Simulation summary

Nb2VB6 [#166]; r²SCAN (remark: doubtful: it includes the strain energy of another functional's geometry); E_mix (ref. NbB2 and VB2, both P6/mmm) 27.11 meV per atom
NbV2B6 [R-3m]; WC (remark: doubtful: it includes the strain energy of another functional's geometry); E_mix (ref. NbB2 and VB2, both P6/mmm) 35.68 meV per atom